Calculated properties

Task: estimate the r²SCAN result for ZrFe3Si2 (space group Pmmn, #59) (wavelength: 633, thickness: 10).
Answer: smallest eigenvalue of the plasma frequency tensor 1.50 eV, ratio of the second-largest to the largest principal plasma energy 0.60, spectral reflectance at 633 nm 52 %, plasmonic quality factor −ε_1/ε_2 at 633 nm 0.00, L* value 76 and a* 1